{"compound": "NaCl-type YSe", "system": "-1.6% [001] uniaxial strain", "method": "DFT-r2SCAN", "density of states within about 0.2 eV of the Fermi energy [states/eV per atom]": 0.479, "mean Fermi speed [10⁵ m/s]": 8.655, "energy relative to the unstrained structure [meV atom⁻¹]": 3.810, "applied uniaxial stress (σ > 0 for tension) [GPa]": -3.400}